compound	symmetry	system	method	phonon contribution to the thermal conductivity along c at 300 K (Peierls–Boltzmann equation, GGA-PBEsol) [W/m·K]
Cs2SiAs2	Ibam	temperature: 300	DFT (PBEsol)	1.85